Computed values

With r2SCAN+rVV10, we obtain for C₈H₁₀BrNO in No. 2 a bulk over shear modulus of 2.36, a longitudinal sound speed of 3.87 km/s, a transverse sound speed of 2.02 km/s, a mean sound speed of 2.25 km/s, a Debye temperature of 318 K and a minimum lattice thermal conductivity of 0.98 W/(m K).
With r2SCAN, we obtain for calcium gold nitride (Ca₈Au₂N₃) in No. 12 (remark: metallic, and in good metals electrons carry most of the heat) a bulk over shear modulus of 3.27, a longitudinal sound speed of 4.07 km/s, a transverse sound speed of 1.90 km/s, a mean sound speed of 2.14 km/s, a Debye temperature of 220 K and a minimum lattice thermal conductivity of 0.52 W/(m K).
With r2SCAN, we obtain for lithium niobium oxide (Li₂NbO₃) in No. 12 a bulk over shear modulus of 1.62, a longitudinal sound speed of 6.85 km/s, a transverse sound speed of 3.98 km/s, a mean sound speed of 4.42 km/s, a Debye temperature of 620 K and a minimum lattice thermal conductivity of 1.8 W/(m K).
Calculations on YTaRh₂ intermetallic in No. 123 with r2SCAN (remark: metallic, and in good metals electrons carry most of the heat) yield a bulk over shear modulus of 3.51, a longitudinal sound speed of 4.38 km/s, a transverse sound speed of 1.99 km/s, a mean sound speed of 2.24 km/s, a Debye temperature of 254 K and a minimum lattice thermal conductivity of 0.67 W/(m K).
With r2SCAN, we obtain for La3IrC4 in C2/m (remark: metallic, and in good metals electrons carry most of the heat) a bulk over shear modulus of 2.98, a longitudinal sound speed of 4.38 km/s, a transverse sound speed of 2.11 km/s, a mean sound speed of 2.37 km/s, a Debye temperature of 269 K and a minimum lattice thermal conductivity of 0.70 W/(m K).
Calculations on Au2InAsSe4 in P1 with r2SCAN+rVV10 yield a bulk over shear modulus of 2.20, a longitudinal sound speed of 2.30 km/s, a transverse sound speed of 1.23 km/s, a mean sound speed of 1.37 km/s, a Debye temperature of 139 K and a minimum lattice thermal conductivity of 0.31 W/(m K).
With r2SCAN+rVV10, we obtain for C20H14N2 in P-1 a bulk over shear modulus of 2.33, a longitudinal sound speed of 3.96 km/s, a transverse sound speed of 2.07 km/s, a mean sound speed of 2.32 km/s, a Debye temperature of 322 K and a minimum lattice thermal conductivity of 0.99 W/(m K).
With r2SCAN, we obtain for Ga1 N1 O1 Zn1 in No. 26 a bulk over shear modulus of 2.42, a longitudinal sound speed of 6.51 km/s, a transverse sound speed of 3.36 km/s, a mean sound speed of 3.76 km/s, a Debye temperature of 494 K and a minimum lattice thermal conductivity of 1.4 W/(m K).
With r2SCAN, we obtain for hafnium zirconium tantalum germanide (HfZrTa₂Ge₂) in No. 107 (remark: metallic, and in good metals electrons carry most of the heat) a bulk over shear modulus of 2.18, a longitudinal sound speed of 4.75 km/s, a transverse sound speed of 2.54 km/s, a mean sound speed of 2.83 km/s, a Debye temperature of 319 K and a minimum lattice thermal conductivity of 0.78 W/(m K).
With r2SCAN, we obtain for TaIrGa intermetallic in No. 187 (remark: metallic, and in good metals electrons carry most of the heat) a bulk over shear modulus of 2.20, a longitudinal sound speed of 4.96 km/s, a transverse sound speed of 2.64 km/s, a mean sound speed of 2.95 km/s, a Debye temperature of 353 K and a minimum lattice thermal conductivity of 0.92 W/(m K).
With r2SCAN, we obtain for lanthanum palladium germanide (La₃PdGe₃) in No. 44 (remark: metallic, and in good metals electrons carry most of the heat) a bulk over shear modulus of 2.51, a longitudinal sound speed of 3.96 km/s, a transverse sound speed of 2.02 km/s, a mean sound speed of 2.26 km/s, a Debye temperature of 229 K and a minimum lattice thermal conductivity of 0.51 W/(m K).
Calculations on V₄MnRu intermetallic in No. 123 with r2SCAN (remark: metallic, and in good metals electrons carry most of the heat) yield a bulk over shear modulus of 1.42, a longitudinal sound speed of 6.19 km/s, a transverse sound speed of 3.73 km/s, a mean sound speed of 4.12 km/s, a Debye temperature of 521 K and a minimum lattice thermal conductivity of 1.4 W/(m K).
Calculations on Ag₂PbP₂O₇ (silver lead diphosphate) in No. 2 with r2SCAN yield a bulk over shear modulus of 3.15, a longitudinal sound speed of 2.95 km/s, a transverse sound speed of 1.39 km/s, a mean sound speed of 1.57 km/s, a Debye temperature of 194 K and a minimum lattice thermal conductivity of 0.55 W/(m K).
Calculations on As1 Sb4 Se3 Y8 in No. 166 with r2SCAN+rVV10 (remark: metallic, and in good metals electrons carry most of the heat) yield a bulk over shear modulus of 1.58, a longitudinal sound speed of 4.82 km/s, a transverse sound speed of 2.83 km/s, a mean sound speed of 3.13 km/s, a Debye temperature of 312 K and a minimum lattice thermal conductivity of 0.65 W/(m K).
With r2SCAN, we obtain for Cd1 N2 Si1 in No. 33 a bulk over shear modulus of 1.97, a longitudinal sound speed of 7.36 km/s, a transverse sound speed of 4.05 km/s, a mean sound speed of 4.51 km/s, a Debye temperature of 589 K and a minimum lattice thermal conductivity of 1.7 W/(m K).
Calculations on LaIr₂Al₂ intermetallic in No. 129 with r2SCAN (remark: metallic, and in good metals electrons carry most of the heat) yield a bulk over shear modulus of 3.04, a longitudinal sound speed of 4.44 km/s, a transverse sound speed of 2.12 km/s, a mean sound speed of 2.39 km/s, a Debye temperature of 267 K and a minimum lattice thermal conductivity of 0.68 W/(m K).
With r2SCAN+rVV10, we obtain for barium ruthenium gold nitride (Ba₂RuAuN) in No. 123 (remark: metallic, and in good metals electrons carry most of the heat) a bulk over shear modulus of 2.21, a longitudinal sound speed of 3.76 km/s, a transverse sound speed of 2.00 km/s, a mean sound speed of 2.23 km/s, a Debye temperature of 229 K and a minimum lattice thermal conductivity of 0.51 W/(m K).
Calculations on Co₆Ni₅Rh intermetallic in No. 65 with r2SCAN (remark: metallic, and in good metals electrons carry most of the heat) yield a bulk over shear modulus of 2.95, a longitudinal sound speed of 5.75 km/s, a transverse sound speed of 2.78 km/s, a mean sound speed of 3.12 km/s, a Debye temperature of 418 K and a minimum lattice thermal conductivity of 1.3 W/(m K).
Calculations on Zr₂Ru intermetallic in No. 123 with r2SCAN (remark: metallic, and in good metals electrons carry most of the heat) yield a bulk over shear modulus of 2.03, a longitudinal sound speed of 5.33 km/s, a transverse sound speed of 2.91 km/s, a mean sound speed of 3.24 km/s, a Debye temperature of 361 K and a minimum lattice thermal conductivity of 0.87 W/(m K).
Calculations on palladium gold fluoride (PdAuF₅) in No. 2 with r2SCAN yield a bulk over shear modulus of 2.10, a longitudinal sound speed of 3.10 km/s, a transverse sound speed of 1.67 km/s, a mean sound speed of 1.87 km/s, a Debye temperature of 225 K and a minimum lattice thermal conductivity of 0.59 W/(m K).
Calculations on iron platinum oxide (Fe₂PtO) in No. 5 with r2SCAN (remark: metallic, and in good metals electrons carry most of the heat) yield a bulk over shear modulus of 3.18, a longitudinal sound speed of 4.54 km/s, a transverse sound speed of 2.14 km/s, a mean sound speed of 2.40 km/s, a Debye temperature of 300 K and a minimum lattice thermal conductivity of 0.86 W/(m K).
Calculations on C₁₉H₂₀INO₃ in No. 1 with r2SCAN+rVV10 yield a bulk over shear modulus of 2.44, a longitudinal sound speed of 3.48 km/s, a transverse sound speed of 1.79 km/s, a mean sound speed of 2.01 km/s, a Debye temperature of 280 K and a minimum lattice thermal conductivity of 0.86 W/(m K).
With r2SCAN+rVV10, we obtain for MnC₆H₂O₄N₂·2H₂O in No. 2 a bulk over shear modulus of 2.13, a longitudinal sound speed of 4.81 km/s, a transverse sound speed of 2.58 km/s, a mean sound speed of 2.89 km/s, a Debye temperature of 407 K and a minimum lattice thermal conductivity of 1.2 W/(m K).
Calculations on Ge1 Na1 Nb1 O5 in No. 14 with r2SCAN yield a bulk over shear modulus of 1.80, a longitudinal sound speed of 5.70 km/s, a transverse sound speed of 3.22 km/s, a mean sound speed of 3.58 km/s, a Debye temperature of 455 K and a minimum lattice thermal conductivity of 1.2 W/(m K).
With r2SCAN, we obtain for Y₅Co₅Ga intermetallic in No. 63 (remark: metallic, and in good metals electrons carry most of the heat) a bulk over shear modulus of 2.72, a longitudinal sound speed of 4.33 km/s, a transverse sound speed of 2.15 km/s, a mean sound speed of 2.42 km/s, a Debye temperature of 266 K and a minimum lattice thermal conductivity of 0.66 W/(m K).
With r2SCAN, we obtain for YSc2Cu4Ge4 in Immm (remark: metallic, and in good metals electrons carry most of the heat) a bulk over shear modulus of 1.53, a longitudinal sound speed of 5.66 km/s, a transverse sound speed of 3.34 km/s, a mean sound speed of 3.70 km/s, a Debye temperature of 435 K and a minimum lattice thermal conductivity of 1.1 W/(m K).
Calculations on Cl2 Cu2 O4 Sr3 in No. 139 with r2SCAN yield a bulk over shear modulus of 1.52, a longitudinal sound speed of 5.19 km/s, a transverse sound speed of 3.07 km/s, a mean sound speed of 3.40 km/s, a Debye temperature of 402 K and a minimum lattice thermal conductivity of 0.99 W/(m K).
With r2SCAN+U+rVV10, we obtain for nickel manganese iodide (NiMnI₄) in No. 166 a bulk over shear modulus of 1.73, a longitudinal sound speed of 2.66 km/s, a transverse sound speed of 1.52 km/s, a mean sound speed of 1.69 km/s, a Debye temperature of 158 K and a minimum lattice thermal conductivity of 0.32 W/(m K).
With r2SCAN, we obtain for BaZn(BO3)F in P-6 a bulk over shear modulus of 2.87, a longitudinal sound speed of 5.25 km/s, a transverse sound speed of 2.56 km/s, a mean sound speed of 2.88 km/s, a Debye temperature of 359 K and a minimum lattice thermal conductivity of 1.0 W/(m K).
With r2SCAN+rVV10, we obtain for Ba4AsSe3 in Pm-3m (remark: metallic, and in good metals electrons carry most of the heat) a bulk over shear modulus of 1.90, a longitudinal sound speed of 3.67 km/s, a transverse sound speed of 2.04 km/s, a mean sound speed of 2.27 km/s, a Debye temperature of 204 K and a minimum lattice thermal conductivity of 0.39 W/(m K).
Calculations on PtZn₈ intermetallic in No. 139 with r2SCAN (remark: metallic, and in good metals electrons carry most of the heat) yield a bulk over shear modulus of 3.50, a longitudinal sound speed of 4.08 km/s, a transverse sound speed of 1.86 km/s, a mean sound speed of 2.09 km/s, a Debye temperature of 259 K and a minimum lattice thermal conductivity of 0.75 W/(m K).
With r2SCAN+rVV10, we obtain for BiUTe in P4/nmm (remark: metallic, and in good metals electrons carry most of the heat) a bulk over shear modulus of 1.71, a longitudinal sound speed of 3.24 km/s, a transverse sound speed of 1.85 km/s, a mean sound speed of 2.06 km/s, a Debye temperature of 196 K and a minimum lattice thermal conductivity of 0.40 W/(m K).